Calculations on tetragonal InMg2CuS4(1 0 1) [I-42m] (terminated by half a layer of Cu, with S beneath) with r2SCAN yield a directionally averaged tensile surface stress of -0.2 N/m. With r2SCAN, we obtain for rhombohedral CrTi4C5(10-11) [R-3m] (terminated by half a layer of C, with Ti, C, Ti, C and Cr beneath) a directionally averaged tensile surface stress of -2.7 N/m. With r2SCAN, we obtain for monoclinic FeNi2Se4(1 0 0) [C2/m] (Ni-terminated, with Se beneath) a directionally averaged tensile surface stress of -0.4 N/m. Calculations on alpha-SrSi2(1 0 0) (Si-terminated, with Sr beneath) with r2SCAN yield a directionally averaged tensile surface stress of 0.9 N/m. With r2SCAN, we obtain for rhombohedral IrCa4O6(01-12) [R-3c] (terminated by half a layer of Ca, with O beneath) a directionally averaged tensile surface stress of 1.3 N/m. With r2SCAN, we obtain for the (110) surface of Pd3S [Cmcm] (ending in Pd over S, Pd and 2 Pd) a directionally averaged tensile surface stress of 1.3 N/m. With r2SCAN+rVV10, we obtain for the (010) surface of SnGeSe2 [Pmc21] (ending in Sn over 2 Se) a directionally averaged tensile surface stress of 0.5 N/m. With r2SCAN, we obtain for monoclinic Sc4SiTe3(0 1 0) [P2/c] (terminated by 2 Te, with 2 Sc beneath) a directionally averaged tensile surface stress of 1.1 N/m.